{"compound": "Au2Ba7N2", "space_group": "C2/m", "method": "DFT-r2SCAN", "ρλ figure of merit along the worst transport axis [×10⁻¹⁶ Ω m²]": 75.6, "degree of transport spin polarisation [%]": 21}
{"compound": "Co4Hf3Mg", "space_group": "R-3m", "method": "DFT-r2SCAN", "ρλ figure of merit along the worst transport axis [×10⁻¹⁶ Ω m²]": 17.6, "degree of transport spin polarisation [%]": 75}
{"compound": "AuPt2Zr2", "space_group": "P4/mbm", "method": "DFT-r2SCAN", "ρλ figure of merit along the worst transport axis [×10⁻¹⁶ Ω m²]": 16.3}
{"compound": "Sc4FeAu3", "space_group": "P4/mmm", "method": "DFT-r2SCAN", "ρλ figure of merit along the worst transport axis [×10⁻¹⁶ Ω m²]": 17.3, "degree of transport spin polarisation [%]": 28}
{"compound": "La4CTe", "space_group": "C2/c", "method": "DFT-r2SCAN", "ρλ figure of merit along the worst transport axis [×10⁻¹⁶ Ω m²]": 48.8, "degree of transport spin polarisation [%]": -2}
{"compound": "W4B3", "space_group": "C2/m", "method": "DFT-r2SCAN", "ρλ figure of merit along the worst transport axis [×10⁻¹⁶ Ω m²]": 8.83}
{"compound": "YbMnO4", "space_group": "I41/amd", "method": "r2SCAN+U", "ρλ figure of merit along the worst transport axis [×10⁻¹⁶ Ω m²]": 466, "degree of transport spin polarisation [%]": 100}
{"compound": "TiCr4Te8", "space_group": "P-3m1", "method": "r2SCAN+rVV10", "ρλ figure of merit along the worst transport axis [×10⁻¹⁶ Ω m²]": 75.1, "degree of transport spin polarisation [%]": 32}
{"compound": "Sn2Pd13", "space_group": "P-1", "method": "DFT-r2SCAN", "ρλ figure of merit along the worst transport axis [×10⁻¹⁶ Ω m²]": 15.8}
{"compound": "Ba4GdPt3O12", "space_group": "C2/m", "method": "DFT-r2SCAN", "ρλ figure of merit along the worst transport axis [×10⁻¹⁶ Ω m²]": 174, "degree of transport spin polarisation [%]": 94}
{"compound": "RhNi15Fe4", "space_group": "P4/mmm", "method": "DFT-r2SCAN", "ρλ figure of merit along the worst transport axis [×10⁻¹⁶ Ω m²]": 12.8, "degree of transport spin polarisation [%]": 69}
{"compound": "AuMn2Hf3", "space_group": "P4/mmm", "method": "DFT-r2SCAN", "ρλ figure of merit along the worst transport axis [×10⁻¹⁶ Ω m²]": 40.3}
{"compound": "Ag5SeF4", "space_group": "I4/m", "method": "DFT-r2SCAN", "ρλ figure of merit along the worst transport axis [×10⁻¹⁶ Ω m²]": 67.0}
{"compound": "AlPd6Sr2Si", "space_group": "C2/m", "method": "DFT-r2SCAN", "ρλ figure of merit along the worst transport axis [×10⁻¹⁶ Ω m²]": 29.3}
{"compound": "AlGa4Ca", "space_group": "P6/mmm", "method": "DFT-r2SCAN", "ρλ figure of merit along the worst transport axis [×10⁻¹⁶ Ω m²]": 17.5}
{"compound": "Zn5CoY6", "space_group": "Immm", "method": "DFT-r2SCAN", "ρλ figure of merit along the worst transport axis [×10⁻¹⁶ Ω m²]": 20.9, "degree of transport spin polarisation [%]": 36}